NaCaSmBr$_{6}$ [#163] | r²SCAN+rVV10 | electron mass m* in the basal (ab) plane: 1.2 mₑ | electron m* (∥ c): 5.2 mₑ
TlAgReCl6 [P-31c] | r²SCAN+rVV10 | electron mass m* in the basal (ab) plane: 3.7 mₑ | electron m* (∥ c): 9.3 mₑ
Rb$_{2}$Cr$_{4}$O$_{13}$ [#14] | r²SCAN | m$_{e}$*[010]: 14 mₑ | electron m* (∥ c): 14 mₑ
Co$_{2}$ZrGe$_{4}$O$_{12}$ [#125] | r²SCAN+U | electron mass m* in the basal (ab) plane: 0.48 mₑ | electron m* (∥ c): 0.54 mₑ